Q: What does r2SCAN+rVV10 give for magnesium indium selenide (R-3m)?
A: The cell volume V (hexagonal axes) is 569.9 Å³, the number of atoms in the cell is 21 and the volume per atom is 27.14 Å³.

Task: estimate the GGA-PBE result for Ge3 Pt7 Si5 Ti1 (Pm).
Answer: cell volume 259.0 Å³ and number of atoms in the cell 16

Q: What does r2SCAN+rVV10 give for O8 Sn1 W2 (C2/c)?
A: The unit cell volume (Z = 4) is 549.1 Å³ and the volume per atom is 12.48 Å³.

Task: estimate the PET-OMat-S (machine-learned potential) result for Cd3Y2Pb3 (P-6m2).
Answer: unit cell volume 235.9 Å³, number of formula units Z 1 and volume per atom 29.49 Å³

Q: What does r²SCAN give for Fe4 Mn1 Pt1 (Cmmm)?
A: The volume of the conventional unit cell is 155.4 Å³, the number of atoms in the cell is 12 and the volume per atom is 12.95 Å³.

Task: estimate the vdW-DF3-opt2 result for hafnium pentatelluride (Cmcm).
Answer: unit-cell volume (24 atoms) 792.5 Å³

Q: What does r²SCAN give for silicon diphosphate (P63/m)?
A: The conventional cell volume (20 atoms) is 232.0 Å³ and the volume per atom is 11.60 Å³.

Q: What does r²SCAN give for Cu2 F8 Na1 Sn1 (Cmmm)?
A: The conventional cell volume (Z = 2) is 318.0 Å³.

Q: What does r2SCAN+rVV10 give for Ti2MoSe2Te4 (P3m1)?
A: The volume of the conventional unit cell is 234.6 Å³ and the number of formula units Z is 1.

Task: estimate the r²SCAN result for Ag1 Te2 Y1 (Fd-3m).
Answer: unit cell volume (Z = 16) 1880 Å³

Task: estimate the PBE+D3(BJ) result for Ga1 In1 P1 Sb1 (R3m).
Answer: cell volume (hexagonal axes) 330.1 Å³, number of formula units Z 3 and volume per atom 27.51 Å³

Q: What does r2SCAN+D3(BJ)-ATM give for Ag1 As1 Se4 Zn1 (I-4)?
A: The conventional cell volume is 339.9 Å³, the number of formula units Z is 2 and the volume per atom is 24.28 Å³.